DFT results

* MgScRhPt (110) in F-43m, #216, film 8.9 angstroms in thickness: r2SCAN meta-GGA (remark: doubtful) average DOS within approximately ±0.2 eV of the Fermi level 0.354 states/eV per atom
* RuNb2Cr2N5 in Imm2, #44: r2SCAN meta-GGA average DOS within approximately ±0.2 eV of the Fermi level 0.284 states/eV per atom, spin polarisation of the electronic states near the Fermi level -8.01 %, maximum atom-resolved spin moment 2.652 μB
* V5RuGe2 in P-4m2, #115: DFT-LDA average DOS within approximately ±0.2 eV of the Fermi level 0.538 states/eV per atom
* TaS2 in R-3m, #166: rVV10+SOC average DOS within approximately ±0.2 eV of the Fermi level 0.568 states/eV per atom